Calculated properties

At the PBEsol level, tetragonal B2NP [I-42d, No. 122] (biaxially strained by +1.5% in the (110) plane) shows a mh* (harmonic average over directions) of 0.576 mₑ, a Voigt–Reuss–Hill shear modulus of 215.1 GPa, a Young's modulus (Voigt–Reuss–Hill average) of 486.4 GPa, a strain energy per atom of 7.090 meV/atom and an average in-plane normal stress (+ tensile, − compressive) of 8.792 GPa.
At the PBEsol level, tetragonal GaIn2As2Sb [I-4m2, No. 119] (remark: without LO-TO splitting) shows a maximum zone-center phonon frequency (no LO-TO splitting) of 228 1/cm.
At the r²SCAN+rVV10, for the best-conducting or the mean polarisation level, LiZrSe2 [P-3m1] shows a ħω at interband Im ε = 1 (best-conducting or mean polarization) of 0.56 eV and a lowest plasmon energy (best-conducting or mean polarization) of 1.59 eV.
At the r2SCAN level, monoclinic K3La(AsO4)2 [P21, No. 4] shows a net magnetic moment μ of 0.00 Bohr magnetons per atom.